DFT results

crystal; space group; method; remark; magnetic moment per formula unit [μB]
monoclinic Cs2Fe3ZrF12; C2/m; PBE+U; another spin order may be lower; 4.00